Computed values

Crystal, Space group, Case, Theory, Mean sizes of spin moments in atomic spheres (Ti) [μB], Mean sizes of spin moments in atomic spheres (V) [μB]
LaV0.25Ti0.75O3, "Pnma, orthorhombic", random-alloy phase, r2SCAN+U, 0.44, 2.02